Simulation summary

- monoclinic K4Na2Si6O15 [C2/c, no. 15], Tb-on-Na substitution (Tb_Na): hybrid DFT (HSE06) (remark: further charges may be stable; 4f levels left out) (2+/+) thermodynamic transition level above the valence band edge 4.98 eV, (2+/+) thermodynamic transition level below the conduction band edge 1.00 eV
- trigonal Ti6N [P-31m, no. 162], +1% biaxial strain in the (0001) plane: PET-OMat-S (machine-learned potential) lowest q = 0 optical phonon frequency ν_opt (minus sign if imaginary) 164.6 cm^-1
- orthorhombic PdAuSn8 [C222, no. 21], 1 + 1 superlattice: PET-MAD-S 1.6 (machine-learned potential) heat of formation -0.1 eV/atom
- hexagonal Sn2TaS2 [P63/mmc, no. 194]: r²SCAN+rVV10 avg. Bader charge (Sn) 0.13 e, avg. Bader charge (Ta) 1.78 e, avg. Bader charge (S) -1.02 e